[PET-MAD-S 1.6 (machine-learned potential)] Hf2TiC3 (P-3m1): unit cell volume (6 atoms) = 70.53 Å³
[r2SCAN+rVV10] SnO (Pmn2_1, #31): unit cell volume = 76.08 Å³, number of formula units Z = 2
[optB88-vdW] InSbSeTe2 (R3m): unit cell volume (hexagonal axes, Z = 3) = 466.0 Å³
[PET-OMAD-S (machine-learned potential)] vacancy-ordered double perovskite Cs2TeCl6: unit cell volume (Z = 4) = 1137 Å³, volume per atom = 31.59 Å³